Ca1 Ni2 P2 Sr1 in P-3m1 by r2SCAN -> G-modulus 48.1 GPa, Young's modulus (Y) 122 GPa, Poisson ratio 0.27, ρ_calc 4.53 g/cc, bulk modulus under hydrostatic loading 87.2 GPa, universal elastic anisotropy index 0.18
KMnP in P4/nmm by r²SCAN+rVV10 -> G-modulus 23.9 GPa, Young's modulus (Y) 58.3 GPa, Poisson ratio 0.22, ρ_calc 3.11 g/cc, bulk modulus under hydrostatic loading 33.7 GPa, universal elastic anisotropy index 1.2
orthorhombic LaScO3 in Pnma by r2SCAN -> G-modulus 86.3 GPa, Young's modulus (Y) 221 GPa, Poisson ratio 0.28, ρ_calc 5.78 g/cc, bulk modulus under hydrostatic loading 167 GPa, universal elastic anisotropy index 0.05; vs expt.: density = 5.786 g/cm³ (perovskite, from unit-cell volume)
Co4 Rh1 in I4/m by r2SCAN -> G-modulus 97.2 GPa, Young's modulus (Y) 253 GPa, Poisson ratio 0.30, ρ_calc 9.60 g/cc, bulk modulus under hydrostatic loading 213 GPa, universal elastic anisotropy index 1.7
PON in I212121 by r2SCAN -> G-modulus 59.7 GPa, Young's modulus (Y) 133 GPa, Poisson ratio 0.12, ρ_calc 2.71 g/cc, bulk modulus under hydrostatic loading 53.2 GPa, universal elastic anisotropy index 0.79; vs expt.: PON (cristobalite-type, I-42d): bulk modulus = 80 GPa (298 K, rough Birch-Murnaghan fit to all P-V data, including above the 12-20 GPa transition, synchrotron X-ray diffraction compression)
Ba1 Sb2 Sr2 in P-3m1 by r²SCAN+rVV10 -> G-modulus 13.1 GPa, Young's modulus (Y) 33.8 GPa, Poisson ratio 0.29, ρ_calc 4.39 g/cc, bulk modulus under hydrostatic loading 23.2 GPa, universal elastic anisotropy index 2.9
Cu1 Ga2 Ni1 Y1 in I-4m2 by r2SCAN -> G-modulus 34.2 GPa, Young's modulus (Y) 92.9 GPa, Poisson ratio 0.36, ρ_calc 7.04 g/cc, bulk modulus under hydrostatic loading 109 GPa, universal elastic anisotropy index 0.16
F1 H3 O4 P1 Rb1 in Pna2_1 by r2SCAN -> G-modulus 7.7 GPa, Young's modulus (Y) 21.1 GPa, Poisson ratio 0.37, ρ_calc 2.69 g/cc, bulk modulus under hydrostatic loading 25.3 GPa, universal elastic anisotropy index 0.87
Ba1 Pt1 S2 in Cmcm by r²SCAN+rVV10 -> G-modulus 16.6 GPa, Young's modulus (Y) 44.7 GPa, Poisson ratio 0.34, ρ_calc 6.47 g/cc, bulk modulus under hydrostatic loading 46.8 GPa, universal elastic anisotropy index 3.9
Au3 P1 Sr2 in Fmmm by r2SCAN -> G-modulus 24.1 GPa, Young's modulus (Y) 64.3 GPa, Poisson ratio 0.33, ρ_calc 9.04 g/cc, bulk modulus under hydrostatic loading 59.8 GPa, universal elastic anisotropy index 0.43
La2 Pd2 Pt6 Sb1 in Amm2 by r2SCAN -> G-modulus 37.7 GPa, Young's modulus (Y) 104 GPa, Poisson ratio 0.38, ρ_calc 13.5 g/cc, bulk modulus under hydrostatic loading 141 GPa, universal elastic anisotropy index 1.5
Ir1 Mn1 O4 in I4_1md by r2SCAN -> G-modulus 112 GPa, Young's modulus (Y) 294 GPa